Calculated properties

r2SCAN meta-GGA gives Ce3Tl (Pm-3m) a σ_abs/V for a small spherical nanoparticle in water at λ = 400–700 nm of 17 μm²/μm³ and a σ_abs/V for a small spherical nanoparticle in water at λ = 700–1350 nm of 3.8 μm²/μm³.
r2SCAN meta-GGA gives PdIn4 (I4/mmm) a σ_abs/V for a small spherical nanoparticle in water at λ = 400–700 nm of 11 μm²/μm³ and a σ_abs/V for a small spherical nanoparticle in water at λ = 700–1350 nm of 3.0 μm²/μm³.
r2SCAN meta-GGA predicts that LaZr3N4 (P63/mmc) has a σ_abs/V for a small spherical nanoparticle in water at λ = 400–700 nm of 44 μm²/μm³ and a σ_abs/V for a small spherical nanoparticle in water at λ = 700–1350 nm of 3.4 μm²/μm³.
r2SCAN meta-GGA predicts that Ba2Zn4InSn3 (P-4m2) has a σ_abs/V for a small spherical nanoparticle in water at λ = 400–700 nm of 11 μm²/μm³ and a σ_abs/V for a small spherical nanoparticle in water at λ = 700–1350 nm of 6.5 μm²/μm³.
r²SCAN+rVV10 predicts that BaNiSb (P213) has a σ_abs/V for a small spherical nanoparticle in water at λ = 400–700 nm of 23 μm²/μm³ and a σ_abs/V for a small spherical nanoparticle in water at λ = 700–1350 nm of 5.8 μm²/μm³.
r2SCAN meta-GGA gives NbCo8 (I4/mmm) a σ_abs/V for a small spherical nanoparticle in water at λ = 400–700 nm of 9.9 μm²/μm³ and a σ_abs/V for a small spherical nanoparticle in water at λ = 700–1350 nm of 3.6 μm²/μm³.
r²SCAN+rVV10 predicts that Y8RhGe3Te4 (R-3m) has a σ_abs/V for a small spherical nanoparticle in water at λ = 400–700 nm of 14 μm²/μm³ and a σ_abs/V for a small spherical nanoparticle in water at λ = 700–1350 nm of 5.1 μm²/μm³.
r2SCAN meta-GGA predicts that Ag2Au3 (I4/mmm) has a σ_abs/V for a small spherical nanoparticle in water at λ = 400–700 nm of 36 μm²/μm³ and a σ_abs/V for a small spherical nanoparticle in water at λ = 700–1350 nm of 0.77 μm²/μm³.